{"formula": "Ir2NiSi6", "sg": "Immm, #71", "xc": "MACE-MPA-0 (machine-learned potential)", "unit cell volume (Z = 2) [Å³]": 268.4, "volume per atom [Å³]": 14.91}
{"formula": "Ba3Ge2In3O14Sb", "sg": "P321, #150", "xc": "SevenNet-l3i5+D3(BJ) (machine-learned potential)", "unit cell volume (Z = 1) [Å³]": 374.9}
{"formula": "CrFeMo", "sg": "Cmmm, #65", "xc": "MACE-MPA-0 (machine-learned potential)", "unit cell volume [Å³]": 157.7, "number of formula units Z": 4, "volume per atom [Å³]": 13.15}
{"formula": "Ge3O8Si", "sg": "Immm, #71", "xc": "PBEsol", "unit cell volume [Å³]": 216.5, "number of formula units Z": 2}